Computed values

Mg<sub>14</sub>ZnIn (P4/mmm, #123); r²SCAN; intraband plasma frequency 7.10 eV; v<sub>F</sub>,rms 10.4 ×10⁵ m/s; ρλ 10.6 ×10⁻¹⁶ Ω m²; ω<sub>p</sub>,min 7.07 eV; maximum plasma frequency 7.14 eV; ρ<sub>0λ</sub> along the best axis 10.6 ×10⁻¹⁶ Ω m²
Ti2GaSi (P21/m); r²SCAN; intraband plasma frequency 3.34 eV; v<sub>F</sub>,rms 3.64 ×10⁵ m/s; ρλ 16.5 ×10⁻¹⁶ Ω m²; ω<sub>p</sub>,min 2.55 eV; maximum plasma frequency 4.32 eV; ρ<sub>0λ</sub> along the best axis 9.79 ×10⁻¹⁶ Ω m²
YRh<sub>2</sub>Al<sub>3</sub> (P6/mmm, #191); r²SCAN; intraband plasma frequency 4.76 eV; v<sub>F</sub>,rms 5.07 ×10⁵ m/s; ρλ 12.3 ×10⁻¹⁶ Ω m²; ω<sub>p</sub>,min 3.81 eV; maximum plasma frequency 6.23 eV; ρ<sub>0λ</sub> along the best axis 8.29 ×10⁻¹⁶ Ω m²
Rh<sub>3</sub>InAl<sub>2</sub> (P4/mmm, #123); r²SCAN; intraband plasma frequency 5.02 eV; v<sub>F</sub>,rms 7.05 ×10⁵ m/s; ρλ 15.3 ×10⁻¹⁶ Ω m²; ω<sub>p</sub>,min 4.89 eV; maximum plasma frequency 5.28 eV; ρ<sub>0λ</sub> along the best axis 11.9 ×10⁻¹⁶ Ω m²
Pd<sub>3</sub>Au<sub>4</sub>Zn<sub>2</sub> (Immm, #71); r²SCAN; intraband plasma frequency 6.52 eV; v<sub>F</sub>,rms 9.40 ×10⁵ m/s; ρλ 11.3 ×10⁻¹⁶ Ω m²; ω<sub>p</sub>,min 6.05 eV; maximum plasma frequency 7.07 eV; ρ<sub>0λ</sub> along the best axis 9.28 ×10⁻¹⁶ Ω m²
YScRuIn (P4mm, #99); r²SCAN; intraband plasma frequency 4.20 eV; v<sub>F</sub>,rms 6.06 ×10⁵ m/s; ρλ 17.4 ×10⁻¹⁶ Ω m²; ω<sub>p</sub>,min 3.86 eV; maximum plasma frequency 4.82 eV; ρ<sub>0λ</sub> along the best axis 12.9 ×10⁻¹⁶ Ω m²
YPt<sub>2</sub>Zn<sub>5</sub> (Immm, #71); r²SCAN; intraband plasma frequency 5.10 eV; v<sub>F</sub>,rms 7.03 ×10⁵ m/s; ρλ 13.9 ×10⁻¹⁶ Ω m²; ω<sub>p</sub>,min 4.40 eV; maximum plasma frequency 5.69 eV; ρ<sub>0λ</sub> along the best axis 11.3 ×10⁻¹⁶ Ω m²
Ba<sub>2</sub>EuUO<sub>6</sub> (P2<sub>1</sub>/c, #14); r²SCAN; intraband plasma frequency 0.19 eV; v<sub>F</sub>,rms 0.12 ×10⁵ m/s; ρλ 203 ×10⁻¹⁶ Ω m²; ω<sub>p</sub>,min 0.11 eV; maximum plasma frequency 0.22 eV; ρ<sub>0λ</sub> along the best axis 157 ×10⁻¹⁶ Ω m²
La<sub>4</sub>GeSb<sub>2</sub> (I-42d, #122); r2SCAN+rVV10; intraband plasma frequency 1.62 eV; v<sub>F</sub>,rms 1.78 ×10⁵ m/s; ρλ 37.2 ×10⁻¹⁶ Ω m²; ω<sub>p</sub>,min 1.42 eV; maximum plasma frequency 1.71 eV; ρ<sub>0λ</sub> along the best axis 33.8 ×10⁻¹⁶ Ω m²
Rh<sub>4</sub>SnSb<sub>3</sub> (Pm, #6); r²SCAN; intraband plasma frequency 3.11 eV; v<sub>F</sub>,rms 4.00 ×10⁵ m/s; ρλ 24.3 ×10⁻¹⁶ Ω m²; ω<sub>p</sub>,min 2.60 eV; maximum plasma frequency 3.89 eV; ρ<sub>0λ</sub> along the best axis 17.6 ×10⁻¹⁶ Ω m²
YNiSiC (P4/nmm, #129); r²SCAN; intraband plasma frequency 3.57 eV; v<sub>F</sub>,rms 4.41 ×10⁵ m/s; ρλ 18.3 ×10⁻¹⁶ Ω m²; ω<sub>p</sub>,min 3.44 eV; maximum plasma frequency 3.63 eV; ρ<sub>0λ</sub> along the best axis 17.8 ×10⁻¹⁶ Ω m²
YPt<sub>3</sub>Ga<sub>2</sub> (P6<sub>3</sub>/mmc, #194); r²SCAN; intraband plasma frequency 5.15 eV; v<sub>F</sub>,rms 7.06 ×10⁵ m/s; ρλ 14.5 ×10⁻¹⁶ Ω m²; ω<sub>p</sub>,min 4.26 eV; maximum plasma frequency 5.55 eV; ρ<sub>0λ</sub> along the best axis 12.9 ×10⁻¹⁶ Ω m²
BaLaPd<sub>2</sub> (P2<sub>1</sub>/m, #11); r²SCAN; intraband plasma frequency 3.70 eV; v<sub>F</sub>,rms 4.93 ×10⁵ m/s; ρλ 18.4 ×10⁻¹⁶ Ω m²; ω<sub>p</sub>,min 3.16 eV; maximum plasma frequency 4.21 eV; ρ<sub>0λ</sub> along the best axis 14.4 ×10⁻¹⁶ Ω m²
Sr<sub>2</sub>Ni<sub>4</sub>SnGe<sub>3</sub> (P-4m2, #115); r²SCAN; intraband plasma frequency 4.36 eV; v<sub>F</sub>,rms 4.91 ×10⁵ m/s; ρλ 13.1 ×10⁻¹⁶ Ω m²; ω<sub>p</sub>,min 2.95 eV; maximum plasma frequency 4.91 eV; ρ<sub>0λ</sub> along the best axis 10.1 ×10⁻¹⁶ Ω m²
TiFe2Rh (F-43m); r²SCAN; intraband plasma frequency 3.25 eV; v<sub>F</sub>,rms 3.83 ×10⁵ m/s; ρλ 19.8 ×10⁻¹⁶ Ω m²; charge-current spin polarization P<sub>j</sub> 55 %
CaZn<sub>2</sub>Al<sub>6</sub> (P4/mmm, #123); r²SCAN; intraband plasma frequency 6.96 eV; v<sub>F</sub>,rms 9.11 ×10⁵ m/s; ρλ 9.86 ×10⁻¹⁶ Ω m²; ω<sub>p</sub>,min 4.31 eV; maximum plasma frequency 7.95 eV; ρ<sub>0λ</sub> along the best axis 7.68 ×10⁻¹⁶ Ω m²